Ba3YInSb4 (barium yttrium indium antimonide) (P2_1/m)
functional: r2SCAN
volume of the unit cell: 677.9 Å³
number of atoms in the cell: 18

ordered Zr0.5Ti0.5GeSi (C2)
functional: PBEsol
volume of the unit cell (12 atoms): 190.0 Å³

ordered Cd0.75Zn0.25S0.25Se0.75 (Cm)
functional: PET-OMAD-S (machine-learned potential)
volume of the unit cell (16 atoms): 411.7 Å³

Pd2InPb3 (Fmm2)
functional: r2SCAN
volume of the unit cell (24 atoms): 546.9 Å³
volume per atom: 22.79 Å³

Br3 Cl1 Cu4 (P-43m)
functional: GFN1-xTB (tight binding)
volume of the unit cell: 188.1 Å³
number of formula units Z: 1

Cd1 Cu2 Se4 Si1 (I-4)
functional: PET-OMAD-S (machine-learned potential)
volume of the unit cell: 352.0 Å³
number of formula units Z: 2
volume per atom: 22.00 Å³

GeSbSe3 (R-3)
functional: rev-vdW-DF2
volume of the unit cell (hexagonal axes): 805.2 Å³
number of formula units Z: 6

Br1 Ca4 Cl1 F6 (Pm)
functional: PBE
volume of the unit cell: 217.3 Å³
number of formula units Z: 1
volume per atom: 18.11 Å³

Mg3InN3 (magnesium indium nitride) (P2/m)
functional: r2SCAN
volume of the unit cell: 189.0 Å³
number of atoms in the cell: 14

YScCS (R3m)
functional: PBEsol
volume of the unit cell (hexagonal axes): 198.5 Å³
number of formula units Z: 3

LiRhSe2 (R-3m)
functional: MACE-MPA-0 (machine-learned potential)
volume of the unit cell (hexagonal axes, Z = 3): 225.4 Å³
volume per atom: 18.78 Å³

VS (vanadium sulfide) (Cmcm)
functional: RPBE
remark: doubtful: a missing or small moment may come from starting with too little spin, or none
volume of the unit cell: 110.2 Å³
number of atoms in the cell: 8

Ca2MgAg4Al3 (P-4m2)
functional: r2SCAN
volume of the unit cell (10 atoms): 213.3 Å³

Ta2Ru3 (C2/m)
functional: MACE-MPA-0 (machine-learned potential)
volume of the unit cell (Z = 2): 154.8 Å³

Cs2NaZnF6 (cesium sodium zinc fluoride) (Fm-3m)
functional: rMS-RPBEl
volume of the unit cell (40 atoms): 744.5 Å³

O5 Si2 Sn1 (P2_1/c)
functional: r2SCAN
volume of the unit cell: 450.6 Å³
number of atoms in the cell: 32

NiPd2O4 (nickel palladium oxide) (Fd-3m)
functional: r2SCAN
volume of the unit cell (56 atoms): 628.3 Å³

Ge
functional: PBEsol
volume of the unit cell: 185.4 Å³
number of atoms in the cell: 8

KBiTe2 (R-3m)
functional: PBEsol
volume of the unit cell (hexagonal axes, 12 atoms): 432.1 Å³
volume per atom: 36.01 Å³

intermetallic PdAuBi (Cmcm)
functional: r2SCAN
volume of the unit cell (Z = 4): 248.3 Å³

InGaAl2N4 (I-4)
functional: PET-OMAD-S (machine-learned potential)
volume of the unit cell: 189.0 Å³
number of formula units Z: 2

Na2PdSe2 (sodium palladium selenide) (Cmc2_1)
functional: OFR2
volume of the unit cell: 438.0 Å³
number of atoms in the cell: 20

intermetallic Hf4Pd2Ag3Au3 (I4mm)
functional: MACE-MPA-0 (machine-learned potential)
volume of the unit cell: 438.4 Å³
number of formula units Z: 2

intermetallic Y4RuIr3 (I4/mmm)
functional: r2SCAN
volume of the unit cell: 316.8 Å³
number of atoms in the cell: 16
volume per atom: 19.80 Å³